CsPO₂F₂ (Pnma); r2SCAN meta-GGA; vibrational contribution to the entropy at 50 K: 43.2 J/(mol K); vibrational contribution to the entropy at 100 K: 87.6 J/(mol K); vibrational contribution to the entropy at 200 K: 145.2 J/(mol K); vibrational contribution to the entropy at 298 K: 186.0 J/(mol K); vibrational contribution to the entropy at 600 K: 271.8 J/(mol K); vibrational contribution to the entropy at 1000 K: 342.6 J/(mol K)
α-K₂Te₂; r2SCAN+rVV10; vibrational contribution to the entropy at 50 K: 45.6 J/(mol K); vibrational contribution to the entropy at 100 K: 96.8 J/(mol K); vibrational contribution to the entropy at 200 K: 160.0 J/(mol K); vibrational contribution to the entropy at 298 K: 198.8 J/(mol K); vibrational contribution to the entropy at 600 K: 267.6 J/(mol K); vibrational contribution to the entropy at 1000 K: 318.4 J/(mol K)
NbCu₃Te₂Se₂ (Cmm2); r2SCAN+rVV10; vibrational contribution to the entropy at 50 K: 40.0 J/(mol K); vibrational contribution to the entropy at 100 K: 112.0 J/(mol K); vibrational contribution to the entropy at 200 K: 223.2 J/(mol K); vibrational contribution to the entropy at 298 K: 296.8 J/(mol K); vibrational contribution to the entropy at 600 K: 432.0 J/(mol K); vibrational contribution to the entropy at 1000 K: 533.6 J/(mol K)
Na8Cu5O10 (Cm); r2SCAN meta-GGA; vibrational contribution to the entropy at 50 K: 39 J/(mol K); vibrational contribution to the entropy at 100 K: 140 J/(mol K); vibrational contribution to the entropy at 200 K: 356 J/(mol K); vibrational contribution to the entropy at 298 K: 531 J/(mol K); vibrational contribution to the entropy at 600 K: 890 J/(mol K); vibrational contribution to the entropy at 1000 K: 1175 J/(mol K)
Nd₄Si₂O₇Se₃ (I4₁/amd); r2SCAN meta-GGA; vibrational contribution to the entropy at 50 K: 38 J/(mol K); vibrational contribution to the entropy at 100 K: 125 J/(mol K); vibrational contribution to the entropy at 200 K: 277 J/(mol K); vibrational contribution to the entropy at 298 K: 392 J/(mol K); vibrational contribution to the entropy at 600 K: 632 J/(mol K); vibrational contribution to the entropy at 1000 K: 826 J/(mol K)
MgCsPO₄ (P2₁/c); r2SCAN meta-GGA; vibrational contribution to the entropy at 50 K: 28.0 J/(mol K); vibrational contribution to the entropy at 100 K: 64.4 J/(mol K); vibrational contribution to the entropy at 200 K: 121.1 J/(mol K); vibrational contribution to the entropy at 298 K: 165.2 J/(mol K); vibrational contribution to the entropy at 600 K: 262.5 J/(mol K); vibrational contribution to the entropy at 1000 K: 344.4 J/(mol K)
Ba₉Ge₄O (I4/m); r2SCAN meta-GGA; vibrational contribution to the entropy at 50 K: 158 J/(mol K); vibrational contribution to the entropy at 100 K: 339 J/(mol K); vibrational contribution to the entropy at 200 K: 561 J/(mol K); vibrational contribution to the entropy at 298 K: 696 J/(mol K); vibrational contribution to the entropy at 600 K: 938 J/(mol K); vibrational contribution to the entropy at 1000 K: 1116 J/(mol K)
C₂₄H₂₀BRb (I-42m); r2SCAN+rVV10; vibrational contribution to the entropy at 50 K: 60 J/(mol K); vibrational contribution to the entropy at 100 K: 147 J/(mol K); vibrational contribution to the entropy at 200 K: 290 J/(mol K); vibrational contribution to the entropy at 298 K: 419 J/(mol K); vibrational contribution to the entropy at 600 K: 791 J/(mol K); vibrational contribution to the entropy at 1000 K: 1196 J/(mol K)